DFT results

With r2SCAN+SOC, we obtain for holes in LaAg3S3 [R-3] an absolute Seebeck coefficient S(T = 900 K) at doping level N = 1e+18 cm⁻³ of 789 μV/K, an absolute Seebeck coefficient S(T = 900 K) at doping level N = 1e+19 cm⁻³ of 591 μV/K, an absolute Seebeck coefficient S(T = 900 K) at doping level N = 1e+20 cm⁻³ of 393 μV/K and an absolute Seebeck coefficient S(T = 900 K) at doping level N = 1e+21 cm⁻³ of 196 μV/K.